{"formula": "HfZr₂TiTe₈", "sg": "No. 10", "case": "2D sheet, number of layers: 1", "xc": "rVV10", "cleavage energy [J/m²]": 0.4}
{"formula": "SiSe2", "sg": "P-4m2", "case": "sheet, 3 layers", "xc": "r²SCAN+D3(BJ)", "cleavage energy [J/m²]": 0.3}
{"formula": "Hf₂Ti₂SnS₁₀", "sg": "No. 12", "case": "2D sheet, layer count 2", "xc": "r²SCAN+D3(BJ)", "cleavage energy [J/m²]": 0.4}
{"formula": "MgSn₃O₄", "sg": "No. 107", "case": "2D sheet, number of layers: 1", "xc": "rev-vdW-DF2", "cleavage energy [J/m²]": 0.6}
{"formula": "SnSe₅", "sg": "No. 12", "case": "2D sheet, number of layers: 1", "xc": "r²SCAN+D3(BJ)", "cleavage energy [J/m²]": 0.3}
{"formula": "Sn2Ge2S3Se5", "sg": "Pm", "case": "sheet, 3 layers", "xc": "r²SCAN+rVV10", "cleavage energy [J/m²]": 0.3}
{"formula": "NbSiSe", "sg": "No. 129", "case": "2D sheet, layer count 3", "xc": "rVV10", "cleavage energy [J/m²]": 0.5}
{"formula": "Pb₂GeBr₆", "sg": "No. 162", "case": "2D sheet, layer count 4", "xc": "r²SCAN+rVV10", "cleavage energy [J/m²]": 0.2}
{"formula": "germanium monophosphide (GeP)", "sg": "No. 166", "case": "2D sheet, layer count 3", "xc": "r²SCAN+D3(BJ)", "cleavage energy [J/m²]": 0.3}
{"formula": "As2O3", "sg": "C2", "case": "sheet, 2 layers", "xc": "r²SCAN+D3(BJ)", "cleavage energy [J/m²]": 0.2}
{"formula": "CoSeBr", "sg": "No. 12", "case": "2D sheet, layer count 2", "xc": "rVV10", "cleavage energy [J/m²]": 0.4}
{"formula": "GeBi2S2Te2", "sg": "R3m", "case": "sheet, 2 layers", "xc": "rVV10", "cleavage energy [J/m²]": 0.6}
{"formula": "BiTeCl", "sg": "P63mc", "case": "sheet, 2 layers", "xc": "LDA", "cleavage energy [J/m²]": 0.3}
{"formula": "HfSn₃S₄Se₄", "sg": "No. 8", "case": "2D sheet, number of layers: 1", "xc": "HSE06+D3", "cleavage energy [J/m²]": 0.2}
{"formula": "SnPtSSe₃", "sg": "No. 8", "case": "2D sheet, number of layers: 1", "xc": "HSE06+D3", "cleavage energy [J/m²]": 0.3}
{"formula": "SbSeCl", "sg": "R-3m", "case": "sheet, 1 layer", "xc": "rVV10", "cleavage energy [J/m²]": 0.3}
{"formula": "PtTa₂S₄Se₂", "sg": "No. 12", "case": "2D sheet, layer count 2", "xc": "rVV10", "cleavage energy [J/m²]": 0.5}
{"formula": "TaMoReS₆", "sg": "No. 8", "case": "2D sheet, layer count 2", "xc": "r²SCAN+D3(BJ)", "cleavage energy [J/m²]": 0.5}